{"formula": "tetragonal ScNiGa5", "sg": "P4/mmm, no. 123", "xc": "PBEsol with the coupling to phonons", "electronic specific heat coefficient γ [mJ/(mol K²)]": 8.27}
{"formula": "orthorhombic ThGeH", "sg": "Cmcm, no. 63", "xc": "PBEsol with the coupling to phonons", "electronic specific heat coefficient γ [mJ/(mol K²)]": 5.27}
{"formula": "PtCu3Be4", "sg": "Im-3m", "xc": "PBEsol with the coupling to phonons", "electronic specific heat coefficient γ [mJ/(mol K²)]": 8.86}
{"formula": "Cu2ScS4", "sg": "P-3m1", "xc": "PBEsol with the coupling to phonons", "electronic specific heat coefficient γ [mJ/(mol K²)]": 5.06}
{"formula": "orthorhombic HfB", "sg": "Cmcm, no. 63", "xc": "PBEsol with the coupling to phonons", "electronic specific heat coefficient γ [mJ/(mol K²)]": 3.17}
{"formula": "tetragonal Nb2Be", "sg": "I4/mcm, no. 140", "xc": "PBEsol with the coupling to phonons", "electronic specific heat coefficient γ [mJ/(mol K²)]": 8.06}
{"formula": "orthorhombic ReRh2", "sg": "Cmcm, no. 63", "xc": "PBEsol with the coupling to phonons", "electronic specific heat coefficient γ [mJ/(mol K²)]": 6.87}
{"formula": "orthorhombic La5Mg", "sg": "Cmmm, no. 65", "xc": "PBEsol with the coupling to phonons", "electronic specific heat coefficient γ [mJ/(mol K²)]": 45.60}
{"formula": "trigonal YAlI", "sg": "P-3m1, no. 164", "xc": "PBEsol with the coupling to phonons", "electronic specific heat coefficient γ [mJ/(mol K²)]": 3.17}
{"formula": "phi-AgIn2", "sg": "I4/mcm", "xc": "PBEsol with the coupling to phonons", "electronic specific heat coefficient γ [mJ/(mol K²)]": 4.30}
{"formula": "LiSc2Al", "sg": "Fm-3m", "xc": "PBEsol with the coupling to phonons", "electronic specific heat coefficient γ [mJ/(mol K²)]": 10.25}
{"formula": "tetragonal Ba2CaSi", "sg": "P4/nmm, no. 129", "xc": "PBEsol with the coupling to phonons", "electronic specific heat coefficient γ [mJ/(mol K²)]": 7.00}
{"formula": "rhombohedral BiNb2S4", "sg": "R-3m, no. 166", "xc": "PBEsol with the coupling to phonons", "electronic specific heat coefficient γ [mJ/(mol K²)]": 11.06}
{"formula": "tetragonal PdAg2Au", "sg": "P4/mmm, no. 123", "xc": "PBEsol with the coupling to phonons", "electronic specific heat coefficient γ [mJ/(mol K²)]": 3.31}
{"formula": "cubic CuTe", "sg": "F-43m, no. 216", "xc": "PBEsol with the coupling to phonons", "electronic specific heat coefficient γ [mJ/(mol K²)]": 5.42}
{"formula": "tetragonal BaPdPtZn2", "sg": "I4mm, no. 107", "xc": "PBEsol with the coupling to phonons", "electronic specific heat coefficient γ [mJ/(mol K²)]": 5.52}
{"formula": "trigonal Ti2Hg2C", "sg": "P-3m1, no. 164", "xc": "PBEsol with the coupling to phonons", "electronic specific heat coefficient γ [mJ/(mol K²)]": 5.81}
{"formula": "rhombohedral Ac2Cu2Se", "sg": "R-3m, no. 166", "xc": "PBEsol with the coupling to phonons", "electronic specific heat coefficient γ [mJ/(mol K²)]": 9.70}
{"formula": "hexagonal ScBC", "sg": "P-6m2, no. 187", "xc": "PBEsol with the coupling to phonons", "electronic specific heat coefficient γ [mJ/(mol K²)]": 0.84}
{"formula": "LiZnGa", "sg": "P-6m2", "xc": "PBEsol with the coupling to phonons", "electronic specific heat coefficient γ [mJ/(mol K²)]": 2.51}
{"formula": "rhombohedral Pb3Sb2", "sg": "R-3m, no. 166", "xc": "PBEsol with the coupling to phonons", "electronic specific heat coefficient γ [mJ/(mol K²)]": 4.68}
{"formula": "tetragonal Ni5InP", "sg": "P4/mmm, no. 123", "xc": "PBEsol with the coupling to phonons", "electronic specific heat coefficient γ [mJ/(mol K²)]": 3.77}